DFT results

| Compound | Space group | Case | Theory | Result |
|---|---|---|---|---|
| PtSi2Ti2 | P4/mbm | neutral titanium-on-platinum antisite defect (Ti_Pt), 30 atoms/cell | OFR2 | DOS within ~0.4 eV of EF 0.626 states/eV per atom |
| CaIr2Zn4 (101) | I4/mmm | 12.3 Å thick film | HSE06 hybrid DFT | theoretical energy gap 0.00 eV |
| tantalum dioxide fluoride | Imma | - | r2SCAN meta-GGA | C11 270 GPa; C12 57.8 GPa; C13 185 GPa; C22 596 GPa; C23 55.3 GPa; C33 255 GPa |
| Bi4Hf2Ni4Zr | I-42m | 600 K | r2SCAN meta-GGA | κL ∥ a (within one 100 nm grain) 2.4 W/(m·K); b-axis κph within one 100 nm crystallite 2.4 W/(m·K); lattice thermal conductivity κL of an individual 100 nm crystallite along the c axis 2.2 W/(m·K) |